Simulation summary

## B2 ScCu
optB86b-vdW results
unit cell volume: 33.73 Å³
number of atoms in the cell: 2

## barium zirconium sulfide (BaZrS3) [Cc, no. 9]
r2SCAN+rVV10 results
unit cell volume: 510.8 Å³
number of atoms in the cell: 20
volume per atom: 25.54 Å³

## magnesium chloride fluoride (MgClF) [P213, no. 198]
r2SCAN meta-GGA results
unit cell volume: 175.2 Å³
number of atoms in the cell: 12
volume per atom: 14.60 Å³

## V6WMo [Amm2, no. 38]
MACE-MPA-0 (machine-learned potential) results
unit cell volume: 224.5 Å³
number of atoms in the cell: 16

## Ti3C2Ta [P63/mmc, no. 194]
DFT (PBEsol) results
unit cell volume (Z = 2): 151.8 Å³

## Ti6Al2C [P4/mmm, no. 123]
HSE06 hybrid DFT results
unit cell volume (9 atoms): 137.4 Å³

## Sb2Se [P2/m, no. 10]
r2SCAN+rVV10 results
unit cell volume (Z = 2): 163.7 Å³

## CoCu2Sn2 [P-6m2]
PET-OMat-S (machine-learned potential) results
unit cell volume (5 atoms): 82.71 Å³

## Cu6SnWSe8 [F-43m]
DFT (PBEsol) results
unit cell volume (64 atoms): 1403 Å³
volume per atom: 21.92 Å³

## NaNiInF6 [P42nm, no. 102]
r2SCAN+U results
unit cell volume (Z = 2): 233.1 Å³

## Mg3Cd2 [C2/m, no. 12]
PET-MAD-S 1.6 (machine-learned potential) results
unit cell volume (10 atoms): 223.6 Å³

## Ba3Sr3Ca8 [C2/m, no. 12]
r2SCAN meta-GGA results
unit cell volume: 1419 Å³
number of formula units Z: 2

## Ti6CO2 [Pnnm, no. 58]
DFT (PBEsol) results
unit cell volume: 218.2 Å³
number of formula units Z: 2
volume per atom: 12.12 Å³

## ScAu5Si [P4/mmm]
DFT-LDA results
unit cell volume (7 atoms): 120.8 Å³

## PdP4S5 [P21/m, no. 11]
r2SCAN+rVV10 results
unit cell volume: 460.4 Å³
number of formula units Z: 2
volume per atom: 23.02 Å³

## Sr4Ca2Pt3Li3 [P1, no. 1]
r2SCAN meta-GGA results
unit cell volume (Z = 1): 373.6 Å³

## ScNiC2 [Amm2]
MACE-MPA-0 (machine-learned potential) results
unit cell volume (Z = 2): 85.73 Å³

## Ta5WCN5 [P3m1, no. 156]
DFT (PBEsol) results
unit cell volume (12 atoms): 127.5 Å³

## HgZnO2 [R-3m, no. 166]
SevenNet-0 (machine-learned potential) results
unit cell volume (hexagonal axes): 170.7 Å³
number of formula units Z: 3
volume per atom: 14.23 Å³

## V12Fe5B2 [P4/mbm, no. 127]
r2SCAN meta-GGA results
unit cell volume (Z = 4): 911.2 Å³

## K3NaF4 [Pm-3m]
DFT (PBEsol) results
unit cell volume: 138.9 Å³
number of atoms in the cell: 8

## strontium disilicide (SrSi2) [P-3m1, no. 164]
DFT-LDA results
unit cell volume: 66.92 Å³
number of formula units Z: 1

## ZrCu2Sn [P63/mmc, no. 194]
r2SCAN+SOC results
unit cell volume (Z = 2): 134.7 Å³

## LiScTe2 [P3m1, no. 156]
r2SCAN+rVV10 results
unit cell volume: 112.4 Å³
number of formula units Z: 1

## Co2GeSe [Pmc21, no. 26]
r2SCAN+rVV10 results
unit cell volume: 109.0 Å³
number of formula units Z: 2

## Ge3TeSSe4 [P3m1]
DFT-LDA results
unit cell volume: 193.5 Å³
number of formula units Z: 1

## manganese bismuth telluride (Bi2MnTe4) [R-3m, no. 166]
BEEF-vdW results
unit cell volume (hexagonal axes): 716.9 Å³
number of atoms in the cell: 21
volume per atom: 34.14 Å³

## Sr3CuZn3 [Imm2, no. 44]
r2SCAN meta-GGA results
unit cell volume: 393.0 Å³
number of atoms in the cell: 14

## bcc barium
LAK results
unit cell volume (2 atoms): 136.4 Å³

## tetragonal LaOBiS2
PBE+D3(BJ) results
unit cell volume: 224.6 Å³
number of atoms in the cell: 10

## CaFe2S4 [P4/nbm, no. 125]
r2SCAN meta-GGA results
unit cell volume (Z = 2): 298.6 Å³
volume per atom: 21.33 Å³

## hafnium pentatelluride (HfTe5) [Cm, no. 8]
HSE06+D3 results
unit cell volume (12 atoms): 390.5 Å³